α-ZrSi (Pnma) / r²SCAN / E_coh 6.15 eV atom⁻¹
CdP4 (P21/c) / r2SCAN+rVV10 / E_coh 3.24 eV atom⁻¹
LaRhO3 (Pnma) / r2SCAN+rVV10 / E_coh 6.17 eV atom⁻¹
monoclinic NbF5 (C2/m) / r2SCAN+rVV10 / E_coh 5.23 eV atom⁻¹